Simulation summary

anisotropic Eliashberg theory in r2SCAN predicts that K2Na2Ta3WO12 in R3m has a Tc (anisotropic Eliashberg, r2SCAN) of 0.0 K.

anisotropic Eliashberg theory in r2SCAN predicts that Si2Tc2Th in I4/mmm, No. 139 has a Tc (anisotropic Eliashberg, r2SCAN) of 5.4 K.

anisotropic Eliashberg theory in r2SCAN gives C2Nb2Ti in C2/c, No. 15 a Tc (anisotropic Eliashberg, r2SCAN) of 6.2 K.

anisotropic Eliashberg theory in r2SCAN gives Cd4CuSe5 in I-4, No. 82 a Tc (anisotropic Eliashberg, r2SCAN) of 0.0 K.

anisotropic Eliashberg theory in r2SCAN gives HfN2Zr in I4_1/amd, No. 141 a Tc (anisotropic Eliashberg, r2SCAN) of 12.8 K.